When Ge-site Al in tetragonal garnet calcium metagermanate (site 8d at 0 0 0.5) is calculated with r2SCAN with HSE06 band edges (remark: further charges may be stable), the number of unpaired electrons in the 0 charge state is 1 and the number of unpaired electrons in the -1 charge state is 0.00.
When N on O's site in calcite-type ScBO3 in R-3c is calculated with r2SCAN with HSE06 band edges (remark: further charges may be stable), the number of unpaired electrons in the +3 charge state is 0.00, the number of unpaired electrons in the +2 charge state is 1, the number of unpaired electrons in the 0 charge state is 1 and the number of unpaired electrons in the -1 charge state is 0.00.
We ran r2SCAN with HSE06 band edges on a vacancy on the O sublattice in LuGG garnet (remark: further charges may be stable) and found that its number of unpaired electrons in the +2 charge state is 0.00, its number of unpaired electrons in the +1 charge state is 1 and its number of unpaired electrons in the 0 charge state is 0.00.
We ran r2SCAN with HSE06 band edges on Ba on Cs's site in Cs2UO2(P2O7) in Pmmn (site 4e at 0.25 0.07 0.48) (remark: further charges may be stable) and found that its number of unpaired electrons in the +1 charge state is 0.00 and its number of unpaired electrons in the 0 charge state is 1.